First-principles data

Q: What does optB88-vdW give for Cd<sub>2</sub>BaCs<sub>2</sub>S<sub>4</sub> (C2/m, No. 12)?
A: The cell volume V is 573.3 Å³ and the number of formula units Z is 2.

Task: estimate the GGA-PBEsol result for Mg<sub>2</sub>Cd<sub>3</sub>Se<sub>2</sub>Te<sub>3</sub> (R3m, No. 160).
Answer: unit-cell volume (hexagonal axes) 936.8 Å³ and number of formula units Z 3

Task: estimate the r²SCAN result for paramontroseite VO<sub>2</sub>.
Answer: cell volume (Z = 4) 126.6 Å³

Q: What does r2SCAN+U give for MnVF6 (P-1)?
A: The cell volume is 106.1 Å³ and the number of atoms in the cell is 8.

Task: estimate the HSEsol result for CsCdAs (P-6m2).
Answer: unit cell volume 101.5 Å³ and number of atoms in the cell 3

Task: estimate the r²SCAN result for Cd3Sn2Se2Te3 (C2/m).
Answer: cell volume V 558.1 Å³, number of formula units Z 2 and volume per atom 27.90 Å³

Task: estimate the r2SCAN+SOC result for Al<sub>3</sub>Pt<sub>2</sub>W<sub>2</sub>Ti (P4mm, No. 99).
Answer: cell volume V 121.0 Å³ and number of atoms in the cell 8

Task: estimate the r2SCAN+rVV10 result for Fe<sub>2</sub>BiCsO<sub>5</sub> (P4/mmm, No. 123).
Answer: unit-cell volume 120.9 Å³, number of formula units Z 1 and volume per atom 13.43 Å³

Q: What does GGA-PBE give for AlCoZr (Amm2, No. 38)?
A: The unit cell volume is 372.2 Å³ and the number of atoms in the cell is 24.

Task: estimate the PET-OMat-S+D3(BJ) (machine-learned potential) result for MgCsF<sub>3</sub> (Pm-3m, No. 221).
Answer: unit cell volume 75.07 Å³ and number of formula units Z 1

Q: What does SevenNet-l3i5 (machine-learned potential) give for PtLaGe (I4<sub>1</sub>md, No. 109)?
A: The unit-cell volume (12 atoms) is 280.6 Å³ and the volume per atom is 23.38 Å³.

Q: What does r²SCAN give for RuSr<sub>2</sub>N<sub>2</sub> (I4/mmm, No. 139)?
A: The unit cell volume is 192.8 Å³ and the number of atoms in the cell is 10.

Q: What does GGA-PBEsol give for Ta<sub>3</sub>HfC<sub>2</sub>N<sub>2</sub> (P3m1, No. 156)?
A: The unit cell volume is 91.12 Å³ and the number of formula units Z is 1.

Q: What does r²SCAN give for NbTi3O8 (Pmm2)?
A: The volume of the conventional unit cell is 209.7 Å³ and the number of formula units Z is 1.

Q: What does r²SCAN give for GaCoV<sub>4</sub>C<sub>2</sub> (P-6m2, No. 187)?
A: The unit cell volume is 90.32 Å³ and the number of atoms in the cell is 8.

Q: What does r²SCAN give for KBrCl<sub>6</sub> (C2/m, No. 12)?
A: The unit cell volume (Z = 2) is 504.8 Å³ and the volume per atom is 31.55 Å³.

Task: estimate the HSE result for V<sub>2</sub>HfN (P4/nmm, No. 129).
Answer: unit cell volume (8 atoms) 101.1 Å³

Q: What does LAK give for WC-type WN?
A: The unit-cell volume (2 atoms) is 20.97 Å³.

Q: What does r²SCAN give for Ti4Si2CN (P-3m1)?
A: The unit cell volume (Z = 1) is 100.4 Å³.

Q: What does r²SCAN give for Ni<sub>6</sub>PdMn (P-6m2, No. 187)?
A: The unit cell volume (8 atoms) is 92.38 Å³.

Q: What does PET-MAD (a learned potential that was trained on r2SCAN), at its own relaxed structure and not DFT's give for rutile TiO<sub>2</sub>?
A: The volume of the conventional unit cell is 62.40 Å³ and the number of atoms in the cell is 6.

Task: estimate the PET-OMAD-S (machine-learned potential) result for AlTi (P-3m1, No. 164).
Answer: unit cell volume (4 atoms) 65.56 Å³

Q: What does PBE+D3(BJ) give for ReSnS<sub>3</sub>Te (P3m1, No. 156)?
A: The unit cell volume (6 atoms) is 129.8 Å³.

Q: What does SevenNet-0 (machine-learned potential) give for GeSc<sub>2</sub>S<sub>2</sub>Te<sub>2</sub> (I-4m2, No. 119)?
A: The unit cell volume (Z = 2) is 348.5 Å³ and the volume per atom is 24.89 Å³.

Task: estimate the r²SCAN result for L12 Al<sub>3</sub>Hf (Pm-3m, No. 221).
Answer: volume of the conventional unit cell (Z = 1) 66.86 Å³

Q: What does rev-vdW-DF2 give for Sc<sub>2</sub>Ge<sub>2</sub>Se<sub>5</sub> (P-3m1, No. 164)?
A: The volume of the conventional unit cell is 211.2 Å³ and the number of formula units Z is 1.

Q: What does rev-vdW-DF2 give for Al<sub>3</sub>AuNb<sub>2</sub> (P4/mmm, No. 123)?
A: The volume of the unit cell (Z = 1) is 99.00 Å³.

Task: estimate the LDA result for SnIn<sub>4</sub> (C2/m, No. 12).
Answer: volume of the conventional unit cell (10 atoms) 250.9 Å³

Task: estimate the r2SCAN+rVV10 result for TaFeTe<sub>3</sub> (P2<sub>1</sub>/m, No. 11).
Answer: cell volume 267.5 Å³, number of atoms in the cell 10 and volume per atom 26.75 Å³

Task: estimate the r²SCAN result for Ir<sub>2</sub>MnW (P4/mmm, No. 123).
Answer: unit cell volume (4 atoms) 56.28 Å³

Task: estimate the HSE result for Cu3Au-type Ni<sub>3</sub>Mn.
Answer: volume of the unit cell (4 atoms) 46.30 Å³

Task: estimate the GGA-PBEsol result for GaAlPt<sub>4</sub>Sc<sub>6</sub> (C2/m, No. 12).
Answer: unit-cell volume 441.4 Å³ and number of formula units Z 2